Simulation summary

At the r2SCAN level, CsK3Cl4 (Cmmm, no. 65) ((010) in-plane biaxial strain of +3%) shows an energy difference ΔE with respect to the unstrained lattice of 7.615 meV per atom and a half-trace of the in-plane stress tensor (compression negative) of 1.083 GPa. According to LDA, MgPb5SSe5 (P2/m, no. 10) ((001) in-plane biaxial strain of +4.5%) has an energy difference ΔE with respect to the unstrained lattice of 25.14 meV per atom and a half-trace of the in-plane stress tensor (compression negative) of 3.339 GPa.